Simulation summary

| crystal | space group | functional | mean atomic volume [Å^3/atom] |
|---|---|---|---|
| Ba2 O6 Ti1 Zr1 | #225 | SevenNet-l3i5 (machine-learned potential) | 14.2 |
| Ag1 Al1 Cd2 S4 | #121 | DFT-PBEsol | 22.6 |